Computed values

According to r²SCAN, Mg2CoGe [P63/mmc] has a nearest neighbours (Co–Ge) of 2.37 Å and a nearest neighbours (Mg–Ge) of 2.78 Å.
According to r²SCAN, cubic Ca2Sn [Fm-3m] has a nearest neighbours (Ca–Sn) of 3.27 Å.
According to r2SCAN+rVV10, Ra2MnAs2 [Ibam] has a nearest neighbours (Mn–As) of 2.61 Å and a nearest neighbours (Ra–Mn) of 3.42 Å.
At the r²SCAN level, Al2S3 [R-3c] shows a nearest neighbours (Al–S) of 2.38 Å.
At the r²SCAN level, NaLiMgCl4 [Imma] shows a nearest neighbours (Li–Cl) of 2.36 Å, a nearest neighbours (Mg–Cl) of 2.47 Å and a nearest neighbours (Na–Cl) of 2.69 Å.
According to r2SCAN+rVV10, Tl2U2TiS6 [C2/m] has a nearest neighbours (Ti–S) of 2.54 Å, a nearest neighbours (U–S) of 2.72 Å and a nearest neighbours (Tl–S) of 3.16 Å.
According to r²SCAN, MnRuAs [P-62m] has a nearest neighbours (Ru–As) of 2.46 Å and a nearest neighbours (Mn–As) of 2.63 Å.
According to r2SCAN+rVV10, LaInBi2 [P4/mmm] has a nearest neighbours (Bi–Bi) of 3.26 Å and a nearest neighbours (La–In) of 3.31 Å.